Task: estimate the GGA-PBEsol result for Ga2PBi (space group I-42d, No. 122).
Answer: unit cell volume 401.6 Å³, number of formula units Z 4 and volume per atom 25.10 Å³